Simulation summary

Within DFT (PBEsol), ZrNbTi2Si4 (Pmmm) is found to have a unit cell volume (8 atoms) of 122.8 Å³.
Within r2SCAN meta-GGA, fergusonite LuNbO4 (C2/c) is found to have a volume of the unit cell (24 atoms) of 284.6 Å³.
Within rev-vdW-DF2, WPbS2Te2 (No. 156) is found to have a unit-cell volume of 144.6 Å³ and a number of atoms in the cell of 6.
Within Stillinger-Weber (force field), Cd5S3SeTe (No. 160) is found to have a cell volume (hexagonal axes, 30 atoms) of 811.1 Å³.
erbium aluminate (No. 167) was studied in rigid-ion Morse (force field), where its unit cell volume (hexagonal axes, Z = 6) equals 306.5 Å³.
Ag3Rb2FrSb2 (No. 166) was studied in MS2, where its unit cell volume (hexagonal axes, Z = 3) equals 831.6 Å³.
PbBa3N (No. 194) was studied in r2SCAN meta-GGA, where its volume of the unit cell equals 353.0 Å³ and its number of formula units Z equals 2.
Within r2SCAN meta-GGA, rock-salt HfN (Fm-3m) is found to have a cell volume V of 92.96 Å³ and a number of formula units Z of 4.
Within AM05, Cu2AuAl (P4/mmm) is found to have a cell volume (Z = 1) of 53.76 Å³.
Within N12, stannite-type SnCdCu2Te4 is found to have a unit cell volume (Z = 2) of 477.9 Å³.
YAgS2 (P3m1) was studied in SCAN+rVV10, where its unit cell volume (4 atoms) equals 91.66 Å³ and its volume per atom equals 22.91 Å³.
Ga2MnV (No. 216) was studied in DFT (PBEsol), where its unit cell volume (16 atoms) equals 201.9 Å³.
Within DFT-LDA, Cr2V (No. 227) is found to have a unit cell volume of 282.5 Å³ and a number of atoms in the cell of 24.
Within DFT (PBEsol), Al3CuMo2 (No. 194) is found to have a unit cell volume of 165.8 Å³, a number of formula units Z of 2 and a volume per atom of 13.81 Å³.
Within r2SCAN meta-GGA, Al2CuPSe2 (No. 119) is found to have a cell volume V of 254.4 Å³ and a number of atoms in the cell of 12.
Ti2P (No. 62) was studied in r2SCAN meta-GGA, where its cell volume (Z = 4) equals 176.4 Å³ and its volume per atom equals 14.70 Å³.
Within MACE-MPA-0 (machine-learned potential), Cs3H2Br (No. 164) is found to have a unit-cell volume (Z = 1) of 224.5 Å³.
Within r2SCAN meta-GGA, SrSO (Imm2) is found to have a unit-cell volume (Z = 2) of 126.6 Å³.
Within MS2, PbIrZrLi (No. 216) is found to have a unit cell volume (16 atoms) of 275.4 Å³ and a volume per atom of 17.21 Å³.
CdMgSSe (No. 156) was studied in MACE-MPA-0 (machine-learned potential), where its unit cell volume equals 106.8 Å³, its number of formula units Z equals 1 and its volume per atom equals 26.70 Å³.
Within r2SCAN+rVV10, PdSrBr4 (No. 119) is found to have a volume of the conventional unit cell (12 atoms) of 388.7 Å³.
Within DFT (PBEsol), Mo8N5 (No. 115) is found to have a volume of the unit cell of 146.4 Å³, a number of atoms in the cell of 13 and a volume per atom of 11.26 Å³.
BaLi2AsP (No. 107) was studied in r2SCAN meta-GGA, where its volume of the conventional unit cell equals 210.3 Å³ and its number of formula units Z equals 2.
Within PET-OMat-S (machine-learned potential), Pd4Os3 (No. 12) is found to have a volume of the conventional unit cell of 207.9 Å³ and a number of atoms in the cell of 14.
Ga2PN (P-4m2) was studied in PBE+D4, where its cell volume V (Z = 1) equals 62.17 Å³.
RaPb2P2 (P-3m1) was studied in r2SCAN meta-GGA, where its cell volume (5 atoms) equals 162.2 Å³.
Within r2SCAN meta-GGA, AlMn3LaN4 (No. 84) is found to have a unit cell volume of 443.5 Å³ and a number of formula units Z of 4.
Within DFT (PBEsol), Y3Sc2Al3N8 (Cm) is found to have a cell volume of 388.5 Å³, a number of atoms in the cell of 32 and a volume per atom of 12.14 Å³.
Within optB88-vdW, Ta2As (P-62m) is found to have a conventional cell volume of 153.5 Å³, a number of formula units Z of 3 and a volume per atom of 17.05 Å³.
Within DFT (PBEsol), Ti2MgHfSb2 (No. 107) is found to have a unit cell volume of 246.2 Å³ and a number of atoms in the cell of 12.
GaMgCa2N3 (No. 8) was studied in r2SCAN meta-GGA, where its volume of the conventional unit cell equals 199.9 Å³ and its number of atoms in the cell equals 14.
Within rev-vdW-DF2, W4PBr (No. 99) is found to have a conventional cell volume of 105.7 Å³, a number of formula units Z of 1 and a volume per atom of 17.62 Å³.